DFT results

## tetragonal Rh2CoNiAl4 [P4mm, #99]
PET-OMat-S (machine-learned potential) results
compression modulus: 175 GPa

## orthorhombic LiCaAlN2 [Pmc21, #26]
r2SCAN+U ΔSCF, scaled to measurement results
predicted lowest Ce³⁺ 4f → 5d excitation energy: 2.12 eV